| Compound | Space group | Case | Method | Surface energy [J/m2] |
|---|---|---|---|---|
| cubic Hf6Zr2N | Fm-3m | (1 1 1) slab, 10.3 Å film | r2SCAN | 1.87 |